We ran r2SCAN on ScGe2 (space group P21/m, monoclinic) and found that its elastic Debye temperature is 394.9 K.
We ran HSE06 on KYSe2 (space group R3m, rhombohedral) and found that its calculated band gap is 2.94 eV.
When ordered Ta0.25Nb0.75Mn (space group P4/mmm, tetragonal) is calculated with r2SCAN, the nearest neighbours (Nb–Mn) is 2.64 Å and the nearest neighbours (Ta–Mn) is 2.64 Å.
When the α-Ga2O3(0001)/HfRh interface is calculated with r2SCAN, the interface energy is -2.75 J/m².